DFT results

When electrons in Cd2GeSiP4 (I-4) is calculated with r2SCAN + spin-orbit coupling, the thermopower S with 1e+18 carriers/cm³ at 900 K is -672 μV K⁻¹, the thermopower S with 1e+19 carriers/cm³ at 900 K is -474 μV K⁻¹, the thermopower S with 1e+20 carriers/cm³ at 900 K is -283 μV K⁻¹ and the thermopower S with 1e+21 carriers/cm³ at 900 K is -118 μV K⁻¹. We ran HSE06 + spin-orbit coupling on electron transport in La2ZnPdO6 (#14) and found that its thermopower S with 1e+18 carriers/cm³ at 900 K is -740 μV K⁻¹, its thermopower S with 1e+19 carriers/cm³ at 900 K is -541 μV K⁻¹, its thermopower S with 1e+20 carriers/cm³ at 900 K is -344 μV K⁻¹ and its thermopower S with 1e+21 carriers/cm³ at 900 K is -156 μV K⁻¹. We ran r2SCAN + spin-orbit coupling on mobile holes (h⁺) in C2H8NNaO6P2 (#2) and found that its thermopower S with 1e+18 carriers/cm³ at 900 K is 759 μV K⁻¹, its thermopower S with 1e+19 carriers/cm³ at 900 K is 560 μV K⁻¹, its thermopower S with 1e+20 carriers/cm³ at 900 K is 362 μV K⁻¹ and its thermopower S with 1e+21 carriers/cm³ at 900 K is 165 μV K⁻¹. We ran r2SCAN + spin-orbit coupling on mobile holes (h⁺) in Mg2HfO4 (#227) and found that its thermopower S with 1e+18 carriers/cm³ at 900 K is 870 μV K⁻¹, its thermopower S with 1e+19 carriers/cm³ at 900 K is 672 μV K⁻¹, its thermopower S with 1e+20 carriers/cm³ at 900 K is 474 μV K⁻¹ and its thermopower S with 1e+21 carriers/cm³ at 900 K is 276 μV K⁻¹. When mobile holes (h⁺) in CsCOF3 (#14) is calculated with r2SCAN + spin-orbit coupling (remark: The holes are so heavy that they may hop rather than move in bands, which the calculation assumes), the thermopower S with 1e+18 carriers/cm³ at 900 K is 903 μV K⁻¹, the thermopower S with 1e+19 carriers/cm³ at 900 K is 705 μV K⁻¹, the thermopower S with 1e+20 carriers/cm³ at 900 K is 506 μV K⁻¹ and the thermopower S with 1e+21 carriers/cm³ at 900 K is 307 μV K⁻¹. We ran HSE06 + spin-orbit coupling on mobile holes (h⁺) in HgGaSbTe (#160) and found that its thermopower S with 1e+18 carriers/cm³ at 900 K is -53 μV K⁻¹, its thermopower S with 1e+19 carriers/cm³ at 900 K is 93 μV K⁻¹ and its thermopower S with 1e+20 carriers/cm³ at 900 K is 162 μV K⁻¹. When electron transport in LiBO2 (#122) is calculated with r2SCAN + spin-orbit coupling, the thermopower S with 1e+18 carriers/cm³ at 900 K is -556 μV K⁻¹, the thermopower S with 1e+19 carriers/cm³ at 900 K is -359 μV K⁻¹ and the thermopower S with 1e+20 carriers/cm³ at 900 K is -173 μV K⁻¹. We ran r2SCAN + spin-orbit coupling on mobile holes (h⁺) in CoIn3 (#136) (remark: The undoped crystal's own electrons and holes change the coefficient by 10 μV/K or more up to 10²¹ per cm³ at 300 K, up to 10²¹ at 600 K and up to 10²¹ at 900 K, and the second set's often at heavier doping and lower temperature too. Those values, of which some even have their sign reversed, hang on the overlap, and on giving electrons and holes the same relaxation time) and found that its thermopower S with 1e+18 carriers/cm³ at 900 K is -44 μV K⁻¹, its thermopower S with 1e+19 carriers/cm³ at 900 K is -44 μV K⁻¹, its thermopower S with 1e+20 carriers/cm³ at 900 K is -43 μV K⁻¹ and its thermopower S with 1e+21 carriers/cm³ at 900 K is -44 μV K⁻¹. We ran r2SCAN + spin-orbit coupling on electrons in AgPt2S4 (P2/m) (remark: The undoped crystal's own electrons and holes change the coefficient by 10 μV/K or more up to 10¹⁸ per cm³ at 600 K and up to 10¹⁹ at 900 K, and the second set's often at heavier doping and lower temperature too. Those values hang on the gap, and on giving electrons and holes the same relaxation time. r2SCAN usually makes a gap too narrow. HSE06 gives these bands a gap of 1.12 eV) and found that its thermopower S with 1e+18 carriers/cm³ at 900 K is -210 μV K⁻¹, its thermopower S with 1e+19 carriers/cm³ at 900 K is -330 μV K⁻¹, its thermopower S with 1e+20 carriers/cm³ at 900 K is -242 μV K⁻¹ and its thermopower S with 1e+21 carriers/cm³ at 900 K is -103 μV K⁻¹. When electron transport in Rb2LaNb2O7Cl (#123) is calculated with HSE06 + spin-orbit coupling, the thermopower S with 1e+18 carriers/cm³ at 900 K is -598 μV K⁻¹, the thermopower S with 1e+19 carriers/cm³ at 900 K is -400 μV K⁻¹, the thermopower S with 1e+20 carriers/cm³ at 900 K is -206 μV K⁻¹ and the thermopower S with 1e+21 carriers/cm³ at 900 K is -45 μV K⁻¹. We ran HSE06 + spin-orbit coupling on electrons in C10H6CaN4O4 (I41/amd) and found that its thermopower S with 1e+18 carriers/cm³ at 900 K is -781 μV K⁻¹, its thermopower S with 1e+19 carriers/cm³ at 900 K is -582 μV K⁻¹, its thermopower S with 1e+20 carriers/cm³ at 900 K is -384 μV K⁻¹ and its thermopower S with 1e+21 carriers/cm³ at 900 K is -185 μV K⁻¹. We ran r2SCAN + spin-orbit coupling on holes in Bi4GeTe7 (P-3m1) (remark: The undoped crystal's own electrons and holes change the coefficient by 10 μV/K or more up to 10¹⁹ per cm³ at 300 K, up to 10²⁰ at 600 K and up to 10²⁰ at 900 K, and the second set's often at heavier doping and lower temperature too. Those values hang on the gap, and on giving electrons and holes the same relaxation time. r2SCAN can close a real gap. HSE06 gives these bands a gap of 0.01 eV) and found that its thermopower S with 1e+20 carriers/cm³ at 900 K is 127 μV K⁻¹.